First-principles data

Task: estimate the r2SCAN meta-GGA result for CuSbSn (F-43m, cubic) (remark: without LO-TO splitting).
Answer: highest zone-center phonon 103 cm-1

Q: What does PET-MAD-S 1.6 (machine-learned potential) give for Zr2Ga3 (Cmcm) (remark: without LO-TO splitting)?
A: The highest zone-center phonon is 311 cm-1.